Computed values

- melt-quenched amorphous Al₂O₃-GeO₂ (molar ratio 33.3:66.7): r2SCAN with HSE06's shift (remark: a learned potential made the glass) calculated optical gap E_opt from Tauc extrapolation 4.55 eV, refractive index at a wavelength of 633 nm 1.707
- NiAl(110)/1L-SnSe: r2SCAN+rVV10 rigid work of separation 1.092 J/m², interface distance d 2.52 Å, WF of the contact 4.895 eV, vacuum-level shift ΔE_vac upon sheet adsorption -0.543 eV
- lanthanum ruthenium carbide (LaRuC₂) (Amm2, No. 38): r2SCAN meta-GGA density of states at the Fermi level 0.36 per eV per atom
- cadmium diphosphide (CdP₂) (I4₁22, No. 98), phosphorus vacancy (VP): HSE06 hybrid DFT ε(+1/0) − Ev 1.35 eV, Ec − ε(+1/0) 0.02 eV, ε(0/-1) − Ev 1.36 eV, Ec − ε(0/-1) 0.01 eV
- Tl2PdI2Br2 (Pmm2): r2SCAN+rVV10 principal EFG component Vzz at the I site 52.8 ×10²¹ V/m², ηQ(I) 0.00, magnitude of the I quadrupole coupling constant 878 MHz, highest zero-field quadrupole resonance frequency of the I nuclei 264 MHz, principal EFG component Vzz at the Br site 28.3 ×10²¹ V/m², ηQ(Br) 0.13
- ReMo₄S₆Te₄ (R3m, No. 160): r2SCAN-L (remark: doubtful: it includes the strain energy of another functional's geometry) E_f -0.53 eV/atom
- MgSnB₂O₆ (R-3, No. 148), temperature: 300, grain: 20, mass of: Mg, mass: 118.7: Boltzmann equation in the hybrid HSE06, with Mg's mass set to 118.7 direction-averaged lattice thermal conductivity κ_lat at room temperature from the HSE06 phonon BTE with one element's atomic mass altered 11.67 W m-1 K-1, largest principal value of the HSE06 BTE lattice thermal conductivity tensor at room temperature after mass substitution on one element 12.49 W m-1 K-1, lattice thermal conductivity along the least conductive direction at room temperature (BTE, HSE06, atomic mass of one element changed) 10.03 W m-1 K-1, ratio of maximum to minimum directional lattice thermal conductivity at room temperature from the Boltzmann transport equation with HSE06 and a modified atomic mass for one element 1.24, mean lattice thermal conductivity κl at room temperature from HSE06 Boltzmann transport, with all elements monoisotopic and one assigned a different mass 12.46 W m-1 K-1, average fractional linewidth Γ/ω at room temperature from the HSE06 phonon BTE with a fictitious mass for one atomic species 0.89 %
- Ibam SiSe2(010) on F-43m CdS(100): r2SCAN+rVV10 with HSE06 band edges hole barrier from SiSe₂ into CdS -0.745 eV, electron barrier from CdS into SiSe₂ -0.198 eV